Computed values

Crystal  Symmetry  Case  Functional  Remark  Result
zincblende cadmium(II) telluride  -  migration of the tin interstitial, doubly positive  r²SCAN  -  migration energy (E_m) for three-dimensional transport 0.81 eV
β-trisilicon tetranitride  -  migration of the tin interstitial, doubly positive  r²SCAN  this method missed its lab check  migration energy along the [0 0 1] direction 0.08 eV
macedonite (lead(II) titanate)  -  V_O migration, ion charge: -2, path: the easiest  r2SCAN on a learned potential's paths  -  activation energy for migration 0.69 eV
AlAs  F-43m  B migration by the interstitial mechanism, zinc-blende, charge -1  HSE  -  migration energy (E_m) for three-dimensional transport 0.42 eV